r2SCAN predicts that Al1 Cu1 Ni5 Pt10 Zn3 (No. 6) has a cell volume of 270.8 Å³ and a number of atoms in the cell of 20.
PET-MAD-S 1.6 (machine-learned potential) predicts that Si2 Sn1 (No. 8) has a cell volume (Z = 8) of 592.1 Å³.
LAK predicts that O9 Pb3 Sn1 Zr2 (No. 8) has a cell volume (Z = 2) of 444.8 Å³.
HSE06 predicts that Si1 V1 Zr1 (No. 129) has a cell volume (Z = 2) of 96.72 Å³ and a volume per atom of 16.12 Å³.
r2SCAN predicts that NaAuSe2 (P21/c) has a cell volume (Z = 4) of 388.8 Å³.
r2SCAN predicts that As2 Ga2 O5 Sr3 Zn2 (No. 139) has a cell volume (Z = 2) of 431.8 Å³.
MACE-MPA-0 (machine-learned potential) predicts that Ge7 Si1 (No. 215) has a cell volume of 183.1 Å³ and a number of atoms in the cell of 8.
PET-OMat-S (machine-learned potential) predicts that Ir1 Nb1 (No. 123) has a cell volume (Z = 1) of 32.39 Å³.
LDA gives copper indium telluride (CuInTe$_{2}$) (No. 156) a cell volume of 114.5 Å³, a number of atoms in the cell of 4 and a volume per atom of 28.63 Å³.
PET-OMat-S (machine-learned potential) predicts that NiAl7 (Fmmm) has a cell volume (32 atoms) of 486.9 Å³.
SevenNet-0+D3(BJ) (machine-learned potential) predicts that I1 O6 Sr1 Tl1 (No. 149) has a cell volume (9 atoms) of 138.7 Å³.
LDA predicts that RbGeH2 (C2) has a cell volume (16 atoms) of 351.3 Å³ and a volume per atom of 21.95 Å³.